First-principles data

r²SCAN+U run on calcium chromium fluoride CaCrF5 [C2/c, no. 15] finished: V_zz(Ca) = -2.42 ×10²¹ V/m², η_Q(Ca) = 0.57, Ca quadrupolar coupling magnitude = 2.39 MHz, position of the highest-frequency peak in the calcium NQR spectrum = 0.495 MHz, V_zz(Cr) = 5.21 ×10²¹ V/m², η_Q(Cr) = 0.96
r2SCAN run on Ba2NiRh2 intermetallic [Immm, no. 71] finished: V_zz(Ba) = -12.4 ×10²¹ V/m², η_Q(Ba) = 0.44, Ba quadrupolar coupling magnitude = 70.5 MHz, position of the highest-frequency peak in the barium NQR spectrum = 36.4 MHz, V_zz(Ni) = 3.15 ×10²¹ V/m², η_Q(Ni) = 0.88
r2SCAN run on hafnium oxide Hf3O [R-3c, no. 167] finished: V_zz(Hf) = -7.49 ×10²¹ V/m², η_Q(Hf) = 0.62, Hf quadrupolar coupling magnitude = 610 MHz, position of the highest-frequency peak in the hafnium NQR spectrum = 125 MHz, V_zz(O) = -0.16 ×10²¹ V/m², η_Q(O) = 0.00
r²SCAN+U run on ZnFeIrO6 [P-31c] finished: V_zz(Zn) = -4.01 ×10²¹ V/m², η_Q(Zn) = 0.49, Zn quadrupolar coupling magnitude = 11.8 MHz, position of the highest-frequency peak in the zinc NQR spectrum = 3.40 MHz, V_zz(Fe) = 1.07 ×10²¹ V/m²
r²SCAN+rVV10 run on C12H16Br4CuN2 [P-1, no. 2] finished: V_zz(Cu) = -13.5 ×10²¹ V/m², η_Q(Cu) = 0.42, Cu quadrupolar coupling magnitude = 72.0 MHz, position of the highest-frequency peak in the copper NQR spectrum = 37.1 MHz
r2SCAN run on Zr5Si3P [P63/mcm] finished: V_zz(Si) = 3.05 ×10²¹ V/m², η_Q(Si) = 0.76, V_zz(P) = 4.26 ×10²¹ V/m², η_Q(P) = 0.00
r2SCAN run on Ni3CuGa2 intermetallic [P-3m1, no. 164] finished: V_zz(Cu) = -0.22 ×10²¹ V/m², η_Q(Cu) = 0.00, Cu quadrupolar coupling magnitude = 1.17 MHz, position of the highest-frequency peak in the copper NQR spectrum = 0.587 MHz
r2SCAN run on Ag2AuSiS4 [I-42m, no. 121] finished: V_zz(Ag) = -4.61 ×10²¹ V/m², η_Q(Ag) = 0.00, η_Q(Si) = 0.00, V_zz(S) = -8.04 ×10²¹ V/m², η_Q(S) = 0.90
r²SCAN+U+rVV10 run on lanthanum iron bromide LaFe2Br8 [Cm, no. 8] finished: V_zz(La) = -4.96 ×10²¹ V/m², η_Q(La) = 0.64, La quadrupolar coupling magnitude = 24.7 MHz, position of the highest-frequency peak in the lanthanum NQR spectrum = 5.06 MHz
r²SCAN+rVV10 run on PuSBr [Pmmn, no. 59] finished: V_zz(S) = 0.95 ×10²¹ V/m², η_Q(S) = 0.23, S quadrupolar coupling magnitude = 1.60 MHz, position of the highest-frequency peak in the sulfur NQR spectrum = 0.805 MHz, V_zz(Br) = -8.32 ×10²¹ V/m², η_Q(Br) = 0.16
r²SCAN+rVV10 run on francium lithium lead sulfide FrLiPbS2 [C2/m, no. 12] finished: V_zz(Fr) = -20.5 ×10²¹ V/m², η_Q(Fr) = 0.35, V_zz(Li) = -0.056 ×10²¹ V/m², η_Q(Li) = 0.89, Li quadrupolar coupling magnitude = 0.054 MHz, position of the highest-frequency peak in the lithium NQR spectrum = 0.031 MHz
r²SCAN+U run on calcium iron oxide Ca2Fe2O5 [Ima2, no. 46] finished: V_zz(Ca) = 2.11 ×10²¹ V/m², η_Q(Ca) = 0.95, Ca quadrupolar coupling magnitude = 2.08 MHz, position of the highest-frequency peak in the calcium NQR spectrum = 0.403 MHz
r2SCAN run on RbSc(CO3)2 [C2/c, no. 15] finished: V_zz(Rb) = 4.52 ×10²¹ V/m², η_Q(Rb) = 0.14, Rb quadrupolar coupling magnitude = 14.6 MHz, position of the highest-frequency peak in the rubidium NQR spectrum = 7.31 MHz, V_zz(Sc) = -1.67 ×10²¹ V/m², η_Q(Sc) = 0.35
r2SCAN run on Ca2GdRuO6 [Pc] finished: V_zz(Gd) = -18.3 ×10²¹ V/m², η_Q(Gd) = 0.80, Gd quadrupolar coupling magnitude = 563 MHz, position of the highest-frequency peak in the gadolinium NQR spectrum = 310 MHz, V_zz(Ru) = -2.38 ×10²¹ V/m², η_Q(Ru) = 0.52
r2SCAN run on aluminate sodalite Cd4Al6O12Te finished: V_zz(O) = -4.29 ×10²¹ V/m², η_Q(O) = 0.37, O quadrupolar coupling magnitude = 2.65 MHz, position of the highest-frequency peak in the oxygen NQR spectrum = 0.776 MHz, V_zz(Te) = 0.00 ×10²¹ V/m²
r2SCAN run on ThMn4Al8 intermetallic [I4/mmm, no. 139] finished: V_zz(Th) = 10.8 ×10²¹ V/m², η_Q(Th) = 0.00, Th quadrupolar coupling magnitude = 815 MHz, position of the highest-frequency peak in the thorium NQR spectrum = 245 MHz, V_zz(Mn) = -2.87 ×10²¹ V/m², η_Q(Mn) = 0.62
r2SCAN run on Cu2MnTe2 [F-43m] finished: V_zz(Mn) = 2.26 ×10²¹ V/m², η_Q(Mn) = 0.10, Mn quadrupolar coupling magnitude = 18.1 MHz, position of the highest-frequency peak in the manganese NQR spectrum = 5.41 MHz
r2SCAN run on SrAg7Al5 intermetallic [Imm2, no. 44] finished: V_zz(Sr) = 1.16 ×10²¹ V/m², η_Q(Sr) = 0.27, Sr quadrupolar coupling magnitude = 8.58 MHz, position of the highest-frequency peak in the strontium NQR spectrum = 1.42 MHz
r2SCAN run on K2Ti(IO3)6 [R-3, no. 148] finished: V_zz(K) = 1.38 ×10²¹ V/m², η_Q(K) = 0.00, K quadrupolar coupling magnitude = 2.01 MHz, position of the highest-frequency peak in the potassium NQR spectrum = 1.01 MHz, V_zz(Ti) = -0.28 ×10²¹ V/m², η_Q(Ti) = 0.00
r2SCAN run on HfTa2Ru intermetallic [Immm, no. 71] finished: V_zz(Hf) = 8.58 ×10²¹ V/m², η_Q(Hf) = 0.06, Hf quadrupolar coupling magnitude = 699 MHz, position of the highest-frequency peak in the hafnium NQR spectrum = 150 MHz, V_zz(Ta) = -9.51 ×10²¹ V/m², η_Q(Ta) = 0.30
r²SCAN+rVV10 run on thallium magnesium chloride TlMgCl3 [Pnma, no. 62] finished: V_zz(Tl) = -5.49 ×10²¹ V/m², η_Q(Tl) = 0.14, V_zz(Mg) = 0.51 ×10²¹ V/m², η_Q(Mg) = 0.99, Mg quadrupolar coupling magnitude = 2.46 MHz, position of the highest-frequency peak in the magnesium NQR spectrum = 0.653 MHz
r2SCAN run on Ti4SiPN2 [P-6m2, no. 187] finished: V_zz(Si) = -7.74 ×10²¹ V/m², η_Q(Si) = 0.00, V_zz(P) = -3.07 ×10²¹ V/m², η_Q(P) = 0.00, V_zz(N) = 0.02 ×10²¹ V/m²
r2SCAN run on scandium iron nickel carbide Sc2FeNiC [P4/mmm, no. 123] finished: V_zz(Ni) = 2.22 ×10²¹ V/m², η_Q(Ni) = 0.00, Ni quadrupolar coupling magnitude = 8.70 MHz, position of the highest-frequency peak in the nickel NQR spectrum = 4.35 MHz, V_zz(C) = -2.12 ×10²¹ V/m², η_Q(C) = 0.00
r2SCAN run on sodium manganese plutonium selenide Na3Mn2PuSe6 [C2/m, no. 12] finished: V_zz(Mn) = 0.23 ×10²¹ V/m², η_Q(Mn) = 0.16, Mn quadrupolar coupling magnitude = 1.80 MHz, position of the highest-frequency peak in the manganese NQR spectrum = 0.537 MHz